| Formula | Symmetry | Functional | Result |
|---|---|---|---|
| InGaSSe | R3m | PBE+D3(BJ) | volume per atom 25.2 Å³/atom |
| rhombohedral K<sub>2</sub>Zr(BO<sub>3</sub>)<sub>2</sub> | R-3m, rhombohedral | r2SCAN+rVV10 | total magnetic moment per atom 0.00 μB per atom |